Simulation summary

compound	symmetry	theory	one-dimensional rms displacement of Eu atoms at 0 K [Å]	one-dimensional rms displacement of H atoms at 0 K [Å]	one-dimensional rms displacement of Br atoms at 0 K [Å]
Eu₂H₃Br	P3̄m1	r²SCAN	0.038	0.148	0.048